Computed values

cubic antiperovskite INa<sub>3</sub>O by PBE+D3 -> unit cell volume (Z = 1) 102.7 Å³
CaFeGa<sub>4</sub> (space group Pmma) by r²SCAN -> cell volume (12 atoms) 209.9 Å³, volume per atom 17.49 Å³
Cu<sub>4</sub>S<sub>4</sub>Ti (space group I-42m) by DFT-LDA -> volume of the conventional unit cell (18 atoms) 292.1 Å³
sodium gallate (space group R-3m) by GGA-PBEsol -> unit cell volume (hexagonal axes) 148.3 Å³, number of atoms in the cell 12
CrRu6Sn (space group P4/mmm) by GGA-PBEsol -> cell volume V (Z = 1) 111.0 Å³
Au<sub>3</sub>S<sub>2</sub>Tl (space group C2/m) by GGA-PBE -> unit cell volume (24 atoms) 651.6 Å³
Hf2ON2 (space group Pnma) by r²SCAN -> unit cell volume (Z = 4) 219.6 Å³
rocksalt lead(II) selenide (space group Fm-3m) by MACE-MPA-0 (machine-learned potential) -> cell volume V 241.7 Å³, number of atoms in the cell 8
AlCuO<sub>5</sub>Sr<sub>2</sub> (space group Ima2) by r²SCAN -> conventional cell volume (36 atoms) 465.1 Å³
B<sub>7</sub>H<sub>3</sub>O<sub>9</sub> (space group P1) by GGA-PBE -> cell volume V 469.3 Å³, number of atoms in the cell 19
Fe5Si (space group P-3m1) by r2SCAN+rVV10 (remark: doubtful) -> volume of the conventional unit cell (6 atoms) 68.14 Å³
iridium dioxide (space group Pa-3) by r²SCAN -> volume of the conventional unit cell (12 atoms) 116.3 Å³
Ir<sub>2</sub>Ni<sub>2</sub>S<sub>5</sub> (space group Pbcn) by r2SCAN+rVV10 -> unit cell volume (Z = 4) 532.1 Å³
Al<sub>2</sub>I<sub>6</sub>Sn (space group R3) by rev-vdW-DF2 -> cell volume (hexagonal axes, Z = 3) 1091 Å³, volume per atom 40.41 Å³
ZnCdSeS (space group Pm) by GGA-PBEsol -> unit cell volume 187.7 Å³, number of atoms in the cell 8
trigonal selenium (space group P3<sub>2</sub>21) by MACE-MPA-0+D3(BJ) (machine-learned potential) (remark: doubtful: it relaxed to a cell whose proportions differ from the given one's by over 8%) -> volume of the unit cell 86.16 Å³, number of atoms in the cell 3
TiP (space group P63/mmc) by RPBE -> unit cell volume (8 atoms) 127.2 Å³
Al<sub>2</sub>GaN<sub>4</sub>Sc (space group Cm) by r²SCAN -> unit-cell volume 186.4 Å³, number of formula units Z 2
CoO<sub>6</sub>PdSr (space group P312) by r²SCAN -> volume of the unit cell 117.5 Å³, number of atoms in the cell 9, volume per atom 13.05 Å³
Ga3Al2PAs4 (space group Cm) by GFN1-xTB (tight binding) -> unit cell volume 455.0 Å³, number of atoms in the cell 20, volume per atom 22.75 Å³
InGeS3 (space group P-31m) by r2SCAN+rVV10 -> volume of the unit cell 224.9 Å³, number of atoms in the cell 10
body-centered cubic tantalum metal by GGA-PBE -> unit cell volume (2 atoms) 36.58 Å³
SnCSi (space group P3m1) by r²SCAN -> volume of the conventional unit cell (Z = 2) 105.9 Å³
As<sub>3</sub>B<sub>2</sub>GaInSb (space group Cm) by r²SCAN -> unit cell volume (16 atoms) 324.4 Å³